PBE+D3(BJ) gives an atomically thin sheet of InSbSe2Te (bilayer, parallel stacking, Te over In) an interlayer binding energy of the bilayer of 0.385 J m⁻².

optB88-vdW gives an atomically thin sheet of ZrS2 (parallel-stacked bilayer, S on top of S) an interlayer binding energy of the bilayer of 0.270 J m⁻².

LDA gives a sheet of WS2 (two layers, turned 180°, S over W) an interlayer binding energy of the bilayer of 0.205 J m⁻².

LDA gives an atomically thin sheet of InSe (bilayer, one layer rotated by 180°, Se at the hollow site) an interlayer binding energy of the bilayer of 0.173 J m⁻².

PBE+D3(BJ) gives an atomically thin sheet of GeScSbSe4 (180°-twisted bilayer, Se-on-Se stacking) an interlayer binding energy of the bilayer of 0.265 J m⁻².

PBE+D3(BJ) gives an atomically thin sheet of ordered In0.5Ga0.5S0.5Se0.5 (bilayer, parallel stacking, Se over S) an interlayer binding energy of the bilayer of 0.188 J m⁻².

PET-MAD-S 1.6+D3(BJ) (machine-learned potential) predicts that a sheet of WSe2 (two layers, turned 180°, Se over a hollow) has an interlayer binding energy of the bilayer of 0.452 J m⁻².

PBE+D3(BJ) gives an atomically thin sheet of Bi2Te2Se (parallel-stacked bilayer, Te on top of Te) an interlayer binding energy of the bilayer of 0.234 J m⁻².

SevenNet-l3i5+D3(BJ) (machine-learned potential) gives an atomically thin sheet of MoSSe (bilayer, 180° twist, S on top of Se) an interlayer binding energy of the bilayer of 0.403 J m⁻².

optB86b-vdW gives an atomically thin sheet of SnSSe (180°-twisted bilayer, S-on-S stacking) an interlayer binding energy of the bilayer of 0.320 J m⁻².

PBE+D3(BJ) predicts that an atomically thin sheet of PtSSe (parallel-stacked bilayer, Se on top of Se) has an interlayer binding energy of the bilayer of 0.555 J m⁻².

PBEsol+D3(BJ) gives an atomically thin sheet of ordered InSe0.5S0.5 (untwisted bilayer, S facing a hollow of the other layer) an interlayer binding energy of the bilayer of 0.468 J m⁻².